Computed values

- TiN [Immm]: PET-MAD-S 1.6 (machine-learned potential) unit-cell volume 38.15 Å³, number of formula units Z 2
- Sc3FeRh2 [P4/mmm]: r2SCAN meta-GGA (remark: doubtful) unit-cell volume (6 atoms) 100.4 Å³
- KZnAsO4 [C2]: HSE06 hybrid DFT unit-cell volume 245.5 Å³, number of formula units Z 2, volume per atom 17.53 Å³
- SnPb3SSe2Te [Pmm2]: HSE06 hybrid DFT unit-cell volume 238.2 Å³, number of formula units Z 1
- K2UBrCl6 [P1]: r2SCAN+U unit-cell volume 363.0 Å³, number of formula units Z 1
- CsSbSe2 [P21/c]: vdW-DF-cx unit-cell volume 553.0 Å³, number of formula units Z 4
- TaNiIn [F-43m]: r2SCAN meta-GGA unit-cell volume (12 atoms) 210.1 Å³, volume per atom 17.51 Å³
- RbLiF2 [C2/c]: r2SCAN0 unit-cell volume 489.9 Å³, number of atoms in the cell 32, volume per atom 15.31 Å³
- SrGe2Se3 [P-3m1]: SCAN unit-cell volume 150.4 Å³, number of atoms in the cell 6
- ZrSiS [P4/nmm]: PW91 unit-cell volume 103.1 Å³, number of formula units Z 2
- Rb4CePu3S8 [R-3m]: r2SCAN+rVV10 unit-cell volume (hexagonal axes) 1376 Å³, number of atoms in the cell 48
- NaMgCuF6 [P312]: r2SCAN+rVV10 unit-cell volume 107.4 Å³, number of atoms in the cell 9